First-principles data

Calculations on Heusler Ni2MnSn with optB86b-vdW yield a net magnetic moment of 4.02 μB per formula unit.
With GGA-PBE, we obtain for RbSbF6 in C2/m a magnetic moment of 0.00 μB per formula unit.
Calculations on Be4MnZn in No. 216 with GGA-PBE yield a total spin moment per formula unit of 2.70 μB.
Calculations on MnCo2B in No. 8 with r2SCAN meta-GGA yield a total magnetic moment per formula unit of 0.00 μB.